{"compound": "Mn5S8", "space_group": "P-4", "method": "r²SCAN+rVV10", "net moment per formula unit [μB]": 11.00}
{"compound": "Ac5Pb3Ge", "space_group": "P63/mcm", "method": "r2SCAN", "net moment per formula unit [μB]": 0.00}
{"compound": "rhombohedral arsenic selenide (As2Se3)", "space_group": "R-3m, No. 166", "method": "HSE06+D3", "net moment per formula unit [μB]": 0.00}
{"compound": "tetragonal LaMgAlSiN4", "space_group": "I-4, No. 82", "method": "r2SCAN", "net moment per formula unit [μB]": 0.00}
{"compound": "Hf3Re3N", "space_group": "Fd-3m", "method": "PBEsol", "net moment per formula unit [μB]": 0.00}
{"compound": "rhombohedral Pt2AgAu", "space_group": "R-3m, No. 166", "method": "r²SCAN+rVV10", "net moment per formula unit [μB]": 0.00}
{"compound": "Ba2Sr2Fe4O11", "space_group": "P4/mmm", "method": "r2SCAN", "net moment per formula unit [μB]": 0.00}
{"compound": "MgZrN2", "space_group": "R-3m", "method": "r2SCAN", "net moment per formula unit [μB]": 0.00}
{"compound": "triclinic CuNi3V4O14", "space_group": "P1, No. 1", "method": "r2SCAN", "remark": "another spin order may be lower", "net moment per formula unit [μB]": 7.00}
{"compound": "Cu2MgSiTe3S", "space_group": "Cm", "method": "r²SCAN+rVV10", "net moment per formula unit [μB]": 0.00}
{"compound": "MoGeO4", "space_group": "P-421m", "method": "TPSS", "remark": "other calculations of this phase find no net moment", "net moment per formula unit [μB]": 1.95}
{"compound": "tetragonal Ti4Nb3Ga2", "space_group": "I4/mmm, No. 139", "method": "r2SCAN", "net moment per formula unit [μB]": 0.00}